Formula & Space group & Functional & Result \\
\hline
YB₂ (yttrium diboride) & #139 & r2SCAN & cell volume 94.97 Å³; number of formula units Z 2 \\
CuCd2GaTe4 & I-42m & r2SCAN & cell volume (16 atoms) 497.8 Å³ \\
Mn2ZnN & P21/m & r2SCAN & cell volume (Z = 2) 94.32 Å³; volume per atom 11.79 Å³ \\
CuCrSeTe & #156 & MACE-MPA-0 (machine-learned potential) & cell volume 79.59 Å³; number of formula units Z 1 \\
AlGaIn₂Sb₄ & #160 & PBEsol+D3 & cell volume (hexagonal axes) 759.1 Å³; number of formula units Z 3 \\
MoPt2-type Pt₂V & #71 & r2SCANh & cell volume 87.30 Å³; number of formula units Z 2 \\
Sr₃GeO₆ & #60 & r2SCAN & cell volume (Z = 4) 596.4 Å³ \\
27R-silicon carbide & - & PBEsol & cell volume (hexagonal axes, 54 atoms) 557.8 Å³; volume per atom 10.33 Å³ \\